Calculated properties

Within HSE06 hybrid DFT, AgCrTiS4 (I212121) is found to have a theoretical Eg of 0.68 eV. Within r2SCAN+rVV10, C₈H₈N₂Se (P2₁/c) is found to have a theoretical Eg of 3.20 eV. Within HSE06 hybrid DFT, a (110)-oriented TiTaMoIr surface (F4̄3m) (4.4 Å film) is found to have a theoretical Eg of 0.00 eV. Within HSE06 hybrid DFT, Na₃CeY₂O₆ (C2/m) is found to have a theoretical Eg of 3.07 eV.